DFT results

Within DFT (r2SCAN), tetragonal LiErO2 is found to have a distance between the nearest erbium and oxygen atoms of 2.21 Å and a distance between the nearest lithium and oxygen atoms of 2.21 Å.

cubic LaPb3(110) on top of cubic GaP(110) was studied in r²SCAN+rVV10, where its closest atomic contact across the interface equals 2.90 Å and its dipole-induced potential shift at the interface equals -1.60 eV.

Within DFT (r2SCAN), Ca3ZnGa3 (C2/m, no. 12) is found to have an interband contribution to ε_2 at 3 eV of 9.4 and an interband contribution to ε_2 at 5 eV of 5.3.

Si on Al's site in AgAl3As2Se2 (P-4m2) (site 1d at 0 0 0.5, in the growth that favours it most) was studied in r²SCAN with HSE06 band edges (remark: further charges may be stable), where its defect formation energy at the valence band maximum (q = +1) equals -0.54 eV and its defect formation energy at the valence band maximum (q = -1) equals 3.39 eV.

Mg5In4 (I4/mmm, no. 139) was studied in DFT (r2SCAN) (remark: metallic, and in good metals electrons carry most of the heat), where its Pugh's ratio B/G equals 3.11, its P-wave velocity V_P equals 3.75 km s⁻¹, its transverse acoustic velocity equals 1.78 km s⁻¹, its mean sound velocity v_m equals 2.00 km s⁻¹, its Debye temperature θ_D equals 209 K and its minimum phonon thermal conductivity equals 0.50 W/(m·K).

MnTh4O4Se5 (I4/mmm) was studied in DFT (r2SCAN), where its K_0 equals 104 GPa.

Within DFT (r2SCAN), BiCuPtSe3 (P212121, no. 19) is found to have a volume of 22.8 Å3/atom.

Within r²SCAN+rVV10, Ta2WSeS5 (Cm, no. 8) is found to have an unscreened Drude plasma frequency ħω_p of 2.82 eV, a lowest bare plasma energy over all polarisations of 0.43 eV, a lowest plasmon energy ħω_pl of 1.12 eV, an above-plasmon transparency window width of 1.04 eV, a solar-weighted absorptance of an optically thick sample of 69 % and a VLT (10 nm film) of 71 %.

Within DFT (r2SCAN), ScPt5Sb (P4/mmm) is found to have an orbital-resolved DOS at E_F for Sc 3d (eV⁻¹ per Sc atom) of 0.043, an orbital-resolved DOS at E_F for Pt 5d (eV⁻¹ per Pt atom) of 0.096, an orbital-resolved DOS at E_F for Sb 5s (eV⁻¹ per Sb atom) of 0.008 and an orbital-resolved DOS at E_F for Sb 5p (eV⁻¹ per Sb atom) of 0.15.

Within r²SCAN+rVV10 shifted to the HSE06 gap, HfTiS6 (Pm, no. 6) is found to have a refractive index n (λ → ∞) of 2.88, an electronic contribution to the dielectric constant of 8.31, an index of refraction at 589 nm of 3.24, a Δn (long-wavelength limit) of 0.308, a double refraction for 589 nm light of 0.417 and an absorption threshold for vertical transitions at α = 1 μm⁻¹ of 1.64 eV.

N vacancy in ThNBr (P4/nmm) was studied in hybrid DFT (HSE06) (remark: further charges may be stable), where its (3+/2+) level relative to the valence band maximum equals 1.28 eV, its (3+/2+) level's depth below the conduction band minimum equals 2.35 eV, its (2+/1+) level relative to the valence band maximum equals 2.11 eV and its (2+/1+) level's depth below the conduction band minimum equals 1.52 eV.

Ca2Sb2O2Se3 (C2/m, no. 12) was studied in DFT (r2SCAN), where its strongest IR peak position equals 36 cm^-1, its intensity of the strongest infrared line equals 2094 km/mol, its combined IR intensity of all vibrational modes equals 6997 km/mol and its highest polar LO phonon frequency equals 619 cm^-1.

Within r²SCAN+rVV10, C9H13N3O (P-1, no. 2) is found to have a conduction-band effective mass of 2.60 m0.

Within DFT (r2SCAN), ZnAs2O4 (P42/mbc) is found to have an effective mass of electrons in the (001) plane of 1.2 m0 and a m_e* along c of 0.78 m0.

The (001) surface of DyPd2Si2 (I4/mmm) (ending in half a plane of Dy over Si) was studied in DFT (r2SCAN), where its mean in-plane tensile surface stress equals 0.7 N/m.

Within Meep, on r²SCAN, CoO2 (Pnnm) is found to have an ER of the wire-grid polarizer (WGP) at 365 nm of 22.3 dB and a wire-grid polarizer transmittance at 365 nm of 67 %.